LaGaTeO6 (P-31c, no. 163) by r2SCAN -> volume of the conventional unit cell (Z = 2) 241.0 Å³
InGa2Al3As6 (indium gallium aluminum arsenide) (Pm, no. 6) by PBEsol -> volume of the conventional unit cell (12 atoms) 285.3 Å³
intermetallic Li3Al2 (R-3m, no. 166) by PBE+D3 -> volume of the conventional unit cell (hexagonal axes) 225.9 Å³, number of atoms in the cell 15, volume per atom 15.06 Å³
SrSiF6 (R-3m) by PBE0 -> volume of the conventional unit cell (hexagonal axes) 285.8 Å³, number of formula units Z 3
Ni2VSi (nickel vanadium silicide) (P63/mmc, no. 194) by r2SCAN -> volume of the conventional unit cell 94.72 Å³, number of atoms in the cell 8
Zn2SSe (P3m1, no. 156) by PBE -> volume of the conventional unit cell 87.29 Å³, number of formula units Z 1
intermetallic La4Sc (I4/m, no. 87) by optPBE-vdW -> volume of the conventional unit cell 342.4 Å³, number of atoms in the cell 10
lead(II) oxide (P4/nmm, no. 129) by r2SCAN -> volume of the conventional unit cell (4 atoms) 84.88 Å³